| Compound | Symmetry | Case | Theory | Remark | Result | expt. |
|---|---|---|---|---|---|---|
| Sc2ZnGa5 | Pbam | - | r²SCAN | - | Zn quadrupolar coupling constant C_Q (absolute value) 8.14 MHz; highest nuclear quadrupole resonance frequency of zinc 2.44 MHz | - |
| Ti2Si | I4/mcm | - | optB88-vdW | - | average DOS within approximately ±0.4 eV of the Fermi level 0.683 states/eV per atom | - |
| Y8P4S3 | C2/m | - | r²SCAN | - | elastic modulus c11 198 GPa; elastic modulus c12 29.3 GPa; elastic modulus c13 31.8 GPa; elastic modulus c22 192 GPa; elastic modulus c23 33.7 GPa; elastic modulus c33 191 GPa | - |
| knebelite (MnFeSiO4) | - | absolute temperature 600 K | r2SCAN+U | - | cubic-to-harmonic force ratio in percent at classical thermal displacements 20; four-phonon scattering as a percentage of all scattering of heat-carrying phonons 18; percentage of lattice thermal conductivity from wave-like tunnelling 31 | - |
| Ti3NbC2N2 | R3m | (11-20) surface, 6.1 Å film | r2SCAN+rVV10 | doubtful: it includes the strain energy of another functional's geometry | surface energy per unit area 3.47 J m⁻² | - |
| SnZn4Se2Te3 | R3m | - | r²SCAN | doubtful: it relaxed to a cell whose proportions differ from the given one's by over 8%; without LO-TO splitting | maximum zone-center phonon frequency (no LO-TO splitting) 240 cm^-1 | - |
| Cs3IrH6 | Fm-3m | - | SevenNet-l3i5+D3(BJ) (machine-learned potential) | - | formation energy -0.35 eV atom⁻¹ | - |
| AsI3 | R-3 | geometry from r2SCAN plus rVV10 nonlocal correlation | DD-RSH-CAM with spin-orbit coupling | - | computed minimum direct band gap 2.98 eV | - |
| VWMo14 | Cmmm | - | r²SCAN | - | interband imaginary permittivity ε″ at 3 eV 24; interband imaginary permittivity ε″ at 5 eV 20 | - |
| ZrSnO4 | C2/c | CB electrons | HSE06 + SOC | - | thermopower S with 1e+18 carriers/cm³ at 300 K -427 μV/K; thermopower S with 1e+19 carriers/cm³ at 300 K -238 μV/K; thermopower S with 1e+20 carriers/cm³ at 300 K -108 μV/K; thermopower S with 1e+21 carriers/cm³ at 300 K -48 μV/K | - |
| HfGe2SiO8 | Pmmn | - | PBEsol | - | mean atomic volume 9.9 Å³ per atom | - |
| Y3Pd3Cu2 | Cmcm | - | r²SCAN | - | DOS(E_F) 0.52 per eV per atom | - |
| La2Pt3CuGe4 | P-4m2 | - | r²SCAN | - | plasma frequency ω_p 4.69 eV; √⟨v_F²⟩ 6.12 ×10⁵ m/s; ρ_0 × λ 14.1 ×10⁻¹⁶ Ω m²; ω_p,min 3.28 eV; plasma frequency along the direction where it is highest 5.25 eV; product of bulk resistivity and mean free path (ρ_0λ) along the optimal axis 11.4 ×10⁻¹⁶ Ω m² | - |
| ZrI2 | Pmn21 | - | r2SCAN+rVV10 | - | 1L electron affinity 3.81 eV; layer thickness z_max − z_min from atomic coordinates 4.40 Å; relaxation strain of the exfoliated layer 0.0 %; d_interlayer (bulk) 7.50 Å; nearest atom-pair distance across the interlayer gap 4.11 Å | - |
| (O2)BiF6 | P-1 | - | r2SCAN+rVV10 | - | energy above the hull (EAH) 0.0 meV/atom; cohesive energy 2.92 eV atom⁻¹; mass density 4.86 g/cm³; DFT+SOC formation energy -1.354 eV atom⁻¹ | - |
| Fe2SiO4 | Pnma | - | Boltzmann equation in r2SCAN+U | without scattering by spins | lattice thermal conductivity anisotropy κ_max/κ_min at 300 K (r2SCAN+U, BTE) 2.25; lowest directional κ_L at 300 K (r2SCAN+U, phonon BTE) 2.29 W/mK; directionally averaged κ_L at 300 K (BTE, r2SCAN+U) 4.07 W/mK; average κ_lat (r2SCAN+U, 300 K, grain size 50 nm) 2.9 W/mK | thermal conductivity = 3 W/(m K) (fayalite, 293 K) |